Simulation summary

crystal; symmetry; theory; result
β-Si3N4; P63/m; DFT-r2SCAN; unit cell volume (Z = 2) 145.5 Å³
ZnMoO4 (zinc molybdenum oxide); P2/c; DFT (LDA); "unit cell volume 126.1 Å³; number of formula units Z 2"
C18H13Cl2NO2; P-1; r²SCAN+rVV10; "unit cell volume 753.1 Å³; number of formula units Z 2"
MgHgS2; I41/amd; BEEF-vdW; "unit cell volume 329.3 Å³; number of formula units Z 4"
Ga2Te5 (digallium pentatelluride); I4/m; PET-MAD-S 1.6 (machine-learned potential); "unit cell volume (14 atoms) 454.2 Å³; volume per atom 32.44 Å³"
Ir3AlB; R-3m; DFT-r2SCAN; "unit cell volume (hexagonal axes) 409.7 Å³; number of atoms in the cell 30"
BeMoO4 (beryllium molybdate); P3121; DFT-r2SCAN; unit cell volume (18 atoms) 257.0 Å³
CaCu2In3; P6/mmm; DFT-r2SCAN; "unit cell volume (Z = 1) 126.9 Å³; volume per atom 21.15 Å³"
Rb2Ba2PI3; R-3m; r²SCAN+rVV10; "unit cell volume (hexagonal axes) 1042 Å³; number of formula units Z 3; volume per atom 43.42 Å³"
TlRu(PO4)2; R-3; DFT-r2SCAN; unit cell volume (hexagonal axes, 36 atoms) 512.3 Å³
Mg6CdFeO8; P4/mmm; DFT-PBE; unit cell volume (Z = 1) 166.1 Å³
PtNi3; C2/m; MEAM (force field); unit cell volume (Z = 2) 96.61 Å³
Sc9Hf2Zr; Immm; SevenNet-0 (machine-learned potential); "unit cell volume (Z = 2) 567.9 Å³; volume per atom 23.66 Å³"
Ti2VWMn4; R-3m; PET-OMat-S (machine-learned potential); "unit cell volume (hexagonal axes) 309.4 Å³; number of formula units Z 3"
AgCd2InS4; Pmn21; r²SCAN+rVV10; "unit cell volume (16 atoms) 394.1 Å³; volume per atom 24.63 Å³"
Ca2Cu3; P-3m1; HISS; "unit cell volume (Z = 1) 123.6 Å³; volume per atom 24.72 Å³"